First-principles data

Crystal; Symmetry; Functional; Result
monoclinic CuO; C2/c; LDA; "unit cell volume 82.16 Å³; number of atoms in the cell 8"
Mg₃NiO₄; Cmmm, no. 65; MACE-MPA-0 (machine-learned potential); unit cell volume (16 atoms) 154.4 Å³
Ag3Pd3Cd2; Fmmm; PBEsol; "unit cell volume 521.3 Å³; number of formula units Z 4"
CsVCl6; F-43m; SevenNet-l3i5 (machine-learned potential); "unit cell volume (Z = 4) 1150 Å³; volume per atom 35.94 Å³"